r2SCAN meta-GGA predicts that InPd9La2 [Cmmm] has a La 5d partial density of states at the Fermi level per eV per La atom of 0.32, a La 4f partial density of states at the Fermi level per eV per La atom of 0.038, a Pd 4d partial density of states at the Fermi level per eV per Pd atom of 0.35, an In 5s partial density of states at the Fermi level per eV per In atom of 0.068 and an In 5p partial density of states at the Fermi level per eV per In atom of 0.48. r2SCAN meta-GGA predicts that Pd9ScCa2 [P4/mmm] has a first-neighbor distance r(Pd–Pd) of 2.78 angstrom, a Sc–Pd nearest-neighbor distance of 2.78 angstrom and a Ca–Pd nearest-neighbor distance of 2.87 angstrom. r2SCAN+rVV10 gives CH3NH3Na2InSi(BF4)2F6 [R3m] a net spin moment of 0.0 μB per atom. r2SCAN + SOC predicts that hole-type charge carriers in PdPrP [P6_3/mmc] (remark: The undoped crystal's own electrons and holes change the coefficient by 10 μV/K or more up to 10²¹ per cm³ at 300 K, up to 10²¹ at 600 K and up to 10²¹ at 900 K, and the second set's often at heavier doping and lower temperature too. Those values, of which some even have their sign reversed, hang on the overlap, and on giving electrons and holes the same relaxation time. r2SCAN can close a real gap. In the DFT code and without spin-orbit coupling, HSE06 gives these bands no gap) has a Seebeck coefficient (1e+18 cm⁻³ doping, 300 K) of -4 μV K⁻¹, a Seebeck coefficient (1e+19 cm⁻³ doping, 300 K) of -4 μV K⁻¹, a Seebeck coefficient (1e+20 cm⁻³ doping, 300 K) of -4 μV K⁻¹ and a Seebeck coefficient (1e+21 cm⁻³ doping, 300 K) of -4 μV K⁻¹.